Simulation summary

BaAt$_{3}$ (P2$_{1}$/m) / r2SCAN+rVV10 / calculated band gap 0.00 eV
Y$_{4}$AuZn$_{2}$Al (R-3m) / r²SCAN / G 37.3 GPa / modulus of elasticity 95.5 GPa / ν 0.28 / mass density 6.41 g/cm³ / modulus of hydrostatic compression 72.3 GPa / A^U 0.71
BaSc2S4 (Pnma), holes / HSE06 + spin-orbit coupling / Seebeck coefficient α for a doping density of 1e+18/cm³ at 900 K 673 μV K⁻¹ / Seebeck coefficient α for a doping density of 1e+19/cm³ at 900 K 475 μV K⁻¹ / Seebeck coefficient α for a doping density of 1e+20/cm³ at 900 K 284 μV K⁻¹ / Seebeck coefficient α for a doping density of 1e+21/cm³ at 900 K 124 μV K⁻¹
Sr2RuTaO6 (P21/c) / r²SCAN / G 75 GPa / modulus of elasticity 199 GPa
(130) SrCuScTe$_{2}$S surface (Cmcm), outermost layer Cu, subsurface SrS / r²SCAN / outward relaxation of surface Cu atoms relative to the slab center -0.75 Å
Zr$_{5}$Si$_{2}$As (I4/mcm) / r²SCAN / DOS(E$_{F}$) 0.80 per eV per atom
Ca$_{2}$RhCuN (P4/mmm) / r²SCAN / DOS(E$_{F}$) 0.38 per eV per atom
MgGe2O5 (P-1), Li on Mg's site / r2SCAN with HSE06 band edges (remark: further charges may be stable) / PL band width W(300 K) for electron capture by the 0 state 0.71 eV